Computed values

Calculations on Zn3IrLa2 (Cm) with DFT (r2SCAN) yield an ε″ (interband, 3 eV) of 14 and an ε″ (interband, 5 eV) of 7.4.

With r²SCAN+rVV10, we obtain for MnBa2Se3 (Cmcm) a calculated E_g (direct) of 1.82 eV.

With r²SCAN+rVV10, we obtain for Pm-3m NdCd(110) on Immm Na2PtO2(001) a minimum distance across the interface d_min of 2.42 Å and an interface dipole barrier of 2.58 eV.

Calculations on Cu6OF11 (P1) with r²SCAN shifted to the HSE06 gap yield a calculated optical absorption onset relative to E_g of 0.05 eV, a direct absorption onset at α = 10 μm⁻¹ of 2.26 eV, an α_dir(589 nm) of 1.6 per μm and a limiting efficiency of a 0.5-micrometre-thick solar cell based on the direct absorption spectrum of 19.9 %.

With r²SCAN+rVV10, we obtain for GaHf2N (P6_3/mmc) (remark: without scattering by electrons; metallic, and in good metals electrons carry most of the heat; the lattice part leaves out scattering by electrons, so may be too high) an electronic thermal conductivity at room temperature from the Wiedemann–Franz law (r2SCAN) of 33.00 W/m-K, a κ_lat along the a axis at room temperature from the phonon Boltzmann equation in r2SCAN of 14.55 W/m-K, a lattice thermal conductivity along the b axis at room temperature (BTE, r2SCAN) of 14.55 W/m-K, a r2SCAN BTE lattice thermal conductivity along c at room temperature of 10.22 W/m-K, an isotopically pure average lattice thermal conductivity at room temperature (r2SCAN, BTE) of 13.39 W/m-K and a r2SCAN Boltzmann-transport lattice thermal conductivity κ_l along the best-conducting direction at room temperature of 14.55 W/m-K.

Calculations on Li4Gd3Pb4 (Immm) with DFT (r2SCAN) yield a shortest Li–Li bond length of 2.76 Å, a minimum lithium–lead bond distance d_min of 2.77 Å, a minimum gadolinium–lead bond distance d_min of 3.17 Å and a minimum lithium–gadolinium bond distance d_min of 3.32 Å.

Calculations on In4GaN5 (I4/m) (-1.6% uniaxial strain along [100]) with DFT-PBEsol yield a strain energy E_s of 2.411 meV atom⁻¹ and a σ_uniaxial (tensile > 0) of -3.981 GPa.

Calculations on HfZr2NiSi4 (Pm) (-1.5% biaxial strain in the (010) plane) with MACE-MPA-0 (machine-learned potential) yield an atomic volume of 16.0 Å^3/atom.

Calculations on Sc2Rh2Zn (Immm) with DFT (r2SCAN) yield a ħω_p (intraband, unscreened) of 4.46 eV, a minimum unscreened ħω_p over polarizations of 3.44 eV, a lowest plasmon energy ħω_pl of 11.99 eV, a total solar absorptance of an opaque surface of 44 %, a daylight transmittance of a 10 nm film of 27 % and a width of the photon-energy range with hyperbolic dispersion of 0.00 eV.

With DFT (r2SCAN), we obtain for NiTi4Si (P4/mcc) a density of 5.05 g/cm³.

Calculations on In4GeS3 (I4/mmm) ([100] axis strained by +2%, remaining dimensions unchanged) with DFT (LDA) yield a DOS near E_F (about ±0.2 eV) of 0.258 states/eV per atom.

With DFT (r2SCAN), we obtain for α-titanium carbosilicide an incompressibility of 193 GPa. When it is measured, the bulk modulus is 206 GPa (MAX phase).

Calculations on PuHgKSe3 (Cmcm) with r²SCAN+rVV10 yield an energy separation between the spin-up and spin-down valence band maxima of 1.13 eV and a conduction band edge splitting ΔE_c between spin channels of 0.13 eV.

Calculations on Pu2RuPt3Si4 (P-4m2) with DFT (r2SCAN) yield a minimum platinum–silicon bond distance d_min of 2.42 Å, a minimum ruthenium–silicon bond distance d_min of 2.45 Å and a minimum plutonium–platinum bond distance d_min of 3.18 Å.

Calculations on Na on Zr's site in HfZrO4 (P21) with r²SCAN with HSE06 band edges yield a (−/2−) defect level above the top of the valence band of 1.30 eV, a (−/2−) defect level below the bottom of the conduction band of 4.40 eV, a (2−/3−) defect level above the top of the valence band of 1.40 eV and a (2−/3−) defect level below the bottom of the conduction band of 4.31 eV.

With r²SCAN+rVV10 with HSE06 band edges, we obtain for chalcopyrite CaGeN2(110) covered by B3 BeTe(111)B, coincidence cell 2 a valence band offset (film relative to the substrate) of 1.37 eV and a conduction band offset (film relative to the substrate) of -0.254 eV.